First-principles data

Q: What does r2SCAN meta-GGA give for Ba3ZnTa2O9 (P-3m1)?
A: The magnetic moment is 0.00 Bohr magnetons per atom.

Task: estimate the r2SCAN meta-GGA result for MoReSi4 (P4/mmm).
Answer: magnetic moment 0.00 Bohr magnetons per atom